We ran DFT (r2SCAN) on CrFe2Ni (No. 35) and found that its conventional cell volume (8 atoms) is 90.32 Å³.
We ran DFT (PBE) on PdFeCo (I4mm) and found that its cell volume V is 77.95 Å³ and its number of atoms in the cell is 6.
We ran DFT (PBEsol) on ordered Ba0.25Ca0.75Se (No. 74) and found that its cell volume V (32 atoms) is 902.8 Å³ and its volume per atom is 28.21 Å³.
When NiCu2Au5 (No. 55) is calculated with DFT (r2SCAN), the volume of the conventional unit cell is 243.0 Å³ and the number of atoms in the cell is 16.
When AuCu3-type NdPt3 is calculated with DFT (r2SCAN), the cell volume V (Z = 1) is 72.76 Å³.
When HgMgSeTe (No. 160) is calculated with PET-MAD-S 1.6 (machine-learned potential), the conventional cell volume (hexagonal axes, 12 atoms) is 373.4 Å³ and the volume per atom is 31.12 Å³.
When Cs2Cd2SbBi (No. 99) is calculated with DFT (PBEsol), the conventional cell volume (Z = 1) is 218.5 Å³.
When Ba2Rh2Zn (Immm) is calculated with r2SCAN+D3(BJ)-ATM, the volume of the conventional unit cell (10 atoms) is 241.9 Å³.
We ran DFT (PBEsol) on MgScAlO4 (R3m) and found that its volume of the conventional unit cell (hexagonal axes) is 226.0 Å³, its number of formula units Z is 3 and its volume per atom is 10.76 Å³.
We ran hybrid DFT (HSE06) on Ca2SnGeS4 (P2/m) and found that its unit cell volume (8 atoms) is 184.6 Å³ and its volume per atom is 23.08 Å³.
We ran DFT (PBEsol) on Li2BaAs2 (No. 139) and found that its cell volume V (Z = 2) is 212.8 Å³ and its volume per atom is 21.28 Å³.
We ran DFT (r2SCAN) on Ti3Ge (No. 139) and found that its cell volume V (Z = 2) is 128.5 Å³ and its volume per atom is 16.06 Å³.
When Li2B2Se5 (No. 15) is calculated with DFT (r2SCAN), the volume of the conventional unit cell is 669.2 Å³ and the number of atoms in the cell is 36.
We ran r2SCAN+D3(BJ)-ATM on Pt2Pd3Cu (P4/mmm) and found that its unit cell volume is 86.01 Å³ and its number of formula units Z is 1.
When IrCuAl2 (No. 67) is calculated with DFT (r2SCAN), the volume of the conventional unit cell (16 atoms) is 212.6 Å³.
When ZnB28N28 (No. 150) is calculated with r2SCAN+D4, the unit cell volume is 626.4 Å³ and the number of atoms in the cell is 57.
We ran SOGGA on CdFeIr2 (No. 225) and found that its unit cell volume is 233.2 Å³ and its number of formula units Z is 4.
We ran DFT (PBEsol) on NiW3B4 (No. 8) and found that its unit cell volume (16 atoms) is 158.3 Å³ and its volume per atom is 9.892 Å³.
We ran DFT (r2SCAN) on Sr2NbHO3 (Immm) and found that its conventional cell volume is 198.4 Å³ and its number of formula units Z is 2.
We ran PBEsol+D3(BJ) on Sr2CaAl (No. 99) and found that its unit cell volume (Z = 1) is 142.7 Å³.
We ran rVV10 on Sn2O3 (C2/m) and found that its conventional cell volume is 321.3 Å³ and its number of atoms in the cell is 20.
When CaZn2S3 (No. 12) is calculated with DFT (PBEsol), the cell volume V is 430.4 Å³, the number of atoms in the cell is 24 and the volume per atom is 17.93 Å³.
When Mn2Hg2STe3 (No. 160) is calculated with SevenNet-l3i5 (machine-learned potential) (remark: not the ground state), the cell volume V (hexagonal axes) is 755.3 Å³ and the number of atoms in the cell is 24.
We ran DFT (r2SCAN) on Rb2Ge4O9 (No. 12) and found that its unit cell volume is 438.0 Å³, its number of formula units Z is 2 and its volume per atom is 14.60 Å³.
When ScInAl2N4 (No. 121) is calculated with DFT (PBEsol), the conventional cell volume is 200.0 Å³, the number of formula units Z is 2 and the volume per atom is 12.50 Å³.
When KNaGa2O4 (I-4) is calculated with DFT (r2SCAN), the unit cell volume is 223.8 Å³, the number of formula units Z is 2 and the volume per atom is 13.99 Å³.
When CsMnNbSe4 (I-4) is calculated with DFT (r2SCAN), the cell volume (14 atoms) is 475.6 Å³ and the volume per atom is 33.97 Å³.
We ran optB88-vdW on La4Sn3 (No. 148) and found that its cell volume (hexagonal axes, Z = 6) is 1411 Å³ and its volume per atom is 33.59 Å³.
We ran hybrid DFT (HSE06) on ScHfGe4 (No. 6) and found that its cell volume (6 atoms) is 108.0 Å³.
When SnBi2Te4 (No. 119) is calculated with PET-OMat-S (machine-learned potential), the unit cell volume (Z = 2) is 504.9 Å³.
When Ni8Sb2P (No. 12) is calculated with DFT (r2SCAN), the unit cell volume (Z = 2) is 274.7 Å³.
We ran PET-OMAD-S (machine-learned potential) on ZnSe (zinc selenide) and found that its unit cell volume (8 atoms) is 179.0 Å³.